Simulation summary

Task: estimate the DFT (r2SCAN) result for orthorhombic Na2SeO4 (sodium selenate) [Fddd].
Answer: cell volume 771.0 Å³ and number of formula units Z 8

Task: estimate the r²SCAN+rVV10 result for rhombohedral Cr1 V4 [R-3m].
Answer: cell volume (hexagonal axes) 190.6 Å³ and number of formula units Z 3

Q: What does DFT (PBEsol) give for trigonal Au2 Pd1 Sn3 [P-3m1]?
A: The cell volume is 256.9 Å³ and the number of formula units Z is 2.

Q: What does DFT (r2SCAN) give for tetragonal Al2 Ba1 Ca3 Nb2 O12 [I4mm]?
A: The cell volume is 475.4 Å³, the number of formula units Z is 2 and the volume per atom is 11.88 Å³.

Task: estimate the optPBE-vdW result for wurtzite InN [P63mc].
Answer: cell volume 64.93 Å³ and number of atoms in the cell 4

Q: What does DFT (r2SCAN) give for rhombohedral Cu2 Li2 Si2 Y1 [R-3m]?
A: The cell volume (hexagonal axes, Z = 3) is 341.5 Å³.

Task: estimate the SevenNet-l3i5 (machine-learned potential) result for Y2O3 [P42/nnm].
Answer: cell volume (10 atoms) 154.2 Å³

Q: What does r²SCAN+U+rVV10 give for trigonal Ba1 Br9 Cs3 Mn2 [P-3m1]?
A: The cell volume is 535.6 Å³, the number of atoms in the cell is 15 and the volume per atom is 35.71 Å³.

Q: What does AM05 give for hexagonal Mo1 Nb1 Si1 [P-62m]?
A: The cell volume (Z = 3) is 135.4 Å³.

Q: What does PET-OMat-S (machine-learned potential) give for cubic Ba1 Ca1 In1 Zn1 [F-43m]?
A: The cell volume (16 atoms) is 518.3 Å³.

Q: What does DFT (PBEsol) give for Na2SeO [P31m]?
A: The cell volume is 230.3 Å³ and the number of formula units Z is 3.

Task: estimate the r²SCAN+rVV10 result for hexagonal Co2 Cu3 Ti3 [P-62m].
Answer: cell volume (Z = 1) 104.6 Å³

Q: What does DFT-LDA give for rutile-type silicon dioxide?
A: The cell volume is 46.05 Å³ and the number of formula units Z is 2.

Task: estimate the DFT (r2SCAN) result for tetragonal F1 S1 Sc1 [P42/mmc].
Answer: cell volume 108.2 Å³ and number of atoms in the cell 6

Q: What does HSE06+D3(BJ) give for cubic In1 Te2 [Pa-3]?
A: The cell volume (Z = 4) is 387.0 Å³.

Task: estimate the SevenNet-l3i5 (machine-learned potential) result for tetragonal Ag1 Au1 Bi2 Sr2 [P-4m2].
Answer: cell volume 186.2 Å³, number of formula units Z 1 and volume per atom 31.03 Å³

Task: estimate the DFT (PBEsol) result for RbHg2AlTe4 [I222].
Answer: cell volume 570.2 Å³, number of atoms in the cell 16 and volume per atom 35.64 Å³

Q: What does DFT (PBE) give for NiIr [P4/mmm]?
A: The cell volume (Z = 1) is 25.51 Å³.

Q: What does r²SCAN+rVV10 give for Pt3HgIn2 [P-6m2]?
A: The cell volume is 122.3 Å³, the number of atoms in the cell is 6 and the volume per atom is 20.39 Å³.

Task: estimate the DFT (r2SCAN) result for monoclinic Ba5 I4 Te3 [C2/m].
Answer: cell volume (Z = 2) 1160 Å³

Task: estimate the DFT (PBEsol) result for zinc-blende aluminum antimonide.
Answer: cell volume (8 atoms) 234.7 Å³

Q: What does DFT (PBE) give for trigonal C1 Cr1 N1 Nb1 [P3m1]?
A: The cell volume (Z = 1) is 39.01 Å³.

Q: What does DFT (PBEsol) give for Ni4Mn3Fe [I4/mmm]?
A: The cell volume is 184.8 Å³ and the number of formula units Z is 2.

Q: What does DFT-LDA give for hexagonal InGaO3?
A: The cell volume (Z = 2) is 112.7 Å³ and the volume per atom is 11.27 Å³.

Q: What does DFT (PBEsol) give for hexagonal B2 N2 Sn1 Zr4 [P-6m2]?
A: The cell volume (9 atoms) is 120.8 Å³.

Task: estimate the DFT (PBEsol) result for orthorhombic BaSi2 [Pnma].
Answer: cell volume 665.7 Å³ and number of atoms in the cell 24

Task: estimate the GFN1-xTB (tight binding) result for monoclinic As1 In5 P4 [Cm].
Answer: cell volume 537.3 Å³, number of formula units Z 2 and volume per atom 26.86 Å³

Task: estimate the DFT (PBEsol) result for triclinic Ge2 Se3 Sn2 Te5 [P1].
Answer: cell volume (12 atoms) 383.2 Å³ and volume per atom 31.94 Å³

Task: estimate the DFT (r2SCAN) result for LaNi2Sn2 [P4/nmm].
Answer: cell volume (10 atoms) 203.0 Å³

Task: estimate the r²SCAN+D4 result for trigonal Bi4 P2 Se3 [P-3m1].
Answer: cell volume (Z = 1) 244.9 Å³ and volume per atom 27.21 Å³

Task: estimate the r²SCAN+rVV10 result for triclinic Br5 Li2 Pt1 [P-1].
Answer: cell volume (16 atoms) 392.5 Å³

Q: What does DFT (PBEsol) give for layered α-lithium aluminum oxide?
A: The cell volume (hexagonal axes) is 96.55 Å³ and the number of atoms in the cell is 12.